compound & symmetry & case & functional & remark & result \\
\hline
Ba3Pt7B2 & R-3m & - & DFT (r2SCAN) & metallic, and in good metals electrons carry most of the heat & κel at 300 K from the Wiedemann–Franz relation 26 W/(m K); K/G 2.50; longitudinal elastic wave velocity (vl) 3.75 km s⁻¹; transverse sound velocity 1.91 km s⁻¹; average sound speed v_avg 2.15 km s⁻¹; Debye characteristic temperature 241 K; κ_min 0.60 W/(m K) \\
Fr2LuAgF6 & Fm-3m & - & DFT (r2SCAN) & - & francium electric field gradient (Vzz) 0.00 ×10²¹ V/m²; silver electric field gradient (Vzz) 0.00 ×10²¹ V/m²; lutetium electric field gradient (Vzz) 0.00 ×10²¹ V/m²; fluorine electric field gradient (Vzz) 3.59 ×10²¹ V/m²; electric field gradient asymmetry η at the fluorine nucleus 0.00 \\
B4 ZnO & - & Sn-N pair (Sn_Zn–N_O) & PBE0 & - & pairing energy (energy released on pairing) for N_O[-] + Sn_Zn[2+] → (N_O–Sn_Zn)[+] 1.94 eV \\
AgInSe2(103) [I-42d]/AgAlTe2(103) [I-42d] heterointerface, fit 3 & - & - & hybrid DFT (HSE06) & not checked against measurements & valence band lineup (AgInSe2 measured from AgAlTe2) -0.35 eV; conduction band lineup (AgInSe2 measured from AgAlTe2) -1.43 eV \\
beta-Ca2SiO4 & P21/c & P on Si's site & r2SCAN with HSE06 band edges & further charges may be stable & (+/-) charge transition level above the VBM 5.00 eV; (+/-) charge transition level below the CBM 1.65 eV \\
BaPtGa4 & Pmma & - & DFT (r2SCAN) & - & enthalpy of formation -0.56 eV per atom \\
Li4Hg3Bi & I4/mmm & - & DFT (r2SCAN) & - & L* value 89; CIELAB red-green coordinate a* -1; b* 1; chroma (C*ab) 1 \\
ordered ZnIn0.5Ga0.5PO & Pm & (1,1) superlattice & hybrid DFT (HSE06) & doubtful & calculated energy band gap 0.26 eV \\